{"formula": "Ba3Ge2Sb4", "sg": "P2_1/c, #14", "xc": "r²SCAN+rVV10", "magnetic moment [μB per formula unit]": 0.00}
{"formula": "Sr3Y8GeF32", "sg": "Pm, #6", "xc": "r²SCAN0", "net magnetisation per formula unit [μB]": 0.00}
{"formula": "Fe3PbSn2", "sg": "P6/mmm, #191", "xc": "optPBE-vdW", "remark": "not the ground state", "total spin moment [μB/formula unit]": 6.07}
{"formula": "Fr2MnF5", "sg": "P4/mmm, #123", "xc": "r²SCAN+U", "M_tot [μB per formula unit]": 0.00}